Computed values

According to r2SCAN+U, CrGaF6 in R-3, #148 has a unit cell volume (hexagonal axes, Z = 3) of 278.6 Å³ and a volume per atom of 11.61 Å³. According to DFT-r2SCAN, RhSn4 in I41/acd has a unit-cell volume (Z = 8) of 928.8 Å³ and a volume per atom of 23.22 Å³. According to PET-OMat-S (machine-learned potential), BiInAu2 in P-6m2, #187 has a cell volume V (Z = 1) of 99.42 Å³. According to r2SCAN+rVV10, WSiO5 in I4/m, #87 has a volume of the conventional unit cell (Z = 8) of 753.2 Å³. According to DFT-PBE, alpha-dibismuth trimolybdenum dodecaoxide (remark: it relaxed far from the starting structure) has a unit cell volume of 1038 Å³, a number of atoms in the cell of 68 and a volume per atom of 15.26 Å³. At the revPBE level, TlNaCl2 in P4/mmm shows a unit cell volume (4 atoms) of 109.6 Å³. According to r2SCAN+D4, Ta3Te2 in I4/mmm, #139 has a conventional cell volume (Z = 2) of 226.1 Å³. At the DFT-r2SCAN level, Ag3Pd2Mg4 in P-3m1, #164 shows a unit-cell volume (Z = 1) of 152.2 Å³. According to DFT-HSE06, GaCaB3O7 in Cmme, #67 has a volume of the unit cell of 419.0 Å³, a number of atoms in the cell of 48 and a volume per atom of 8.730 Å³. According to PET-OMat-S (machine-learned potential), In4BSb5 in R3m has a volume of the conventional unit cell (hexagonal axes, 30 atoms) of 983.5 Å³ and a volume per atom of 32.78 Å³. According to DFT-PBEsol, manganese telluride in P6_3/mmc, #194 (remark: not the ground state) has a conventional cell volume (Z = 2) of 83.34 Å³ and a volume per atom of 20.83 Å³. At the PET-OMat-S (machine-learned potential) level, RuFe3 in Pm-3m, #221 shows a unit cell volume (Z = 1) of 45.49 Å³. At the DFT-PBEsol level, NbTaLa2O8 in C2, #5 shows a unit cell volume of 325.0 Å³, a number of atoms in the cell of 24 and a volume per atom of 13.54 Å³. According to BEEF-vdW, TiYBr2Cl4 in P1, #1 has a unit cell volume (8 atoms) of 248.6 Å³. According to PBE+U, Cs2MgMnF6 in R3m has a unit-cell volume (hexagonal axes, Z = 6) of 1044 Å³. According to DFT-PBEsol, Ga3BNAs3 in Cm, #8 has a unit cell volume (Z = 2) of 279.0 Å³. At the PET-OMat-S+D3(BJ) (machine-learned potential) level, TiSiC2 in P6_3mc, #186 shows a volume of the unit cell of 92.91 Å³, a number of atoms in the cell of 8 and a volume per atom of 11.61 Å³. At the DFT-PBEsol level, Ni3Ti3GeSi2 in P-62m, #189 shows a cell volume V of 117.5 Å³ and a number of atoms in the cell of 9. At the DFT-HSE06 level, polar orthorhombic zirconia shows a unit cell volume of 135.5 Å³ and a number of atoms in the cell of 12. At the r2SCANh level, In2SiTe in I-42d, #122 shows a unit cell volume (Z = 4) of 507.7 Å³ and a volume per atom of 31.73 Å³. According to PET-MAD-S 1.6 (machine-learned potential), Pb3SSe2 in P-3m1 has a unit cell volume of 171.6 Å³ and a number of formula units Z of 1. At the DFT-r2SCAN level, potassium hexafluorogermanate in P6_3mc, #186 shows a volume of the conventional unit cell (18 atoms) of 260.3 Å³ and a volume per atom of 14.46 Å³. At the HSE06+D3 level, RhPoBr in C2/m, #12 shows a unit-cell volume of 307.5 Å³ and a number of atoms in the cell of 12. At the PBE+D3(BJ) level, ordered Hf0.6Zr0.4S2 in C2/m, #12 shows a volume of the unit cell (30 atoms) of 649.8 Å³.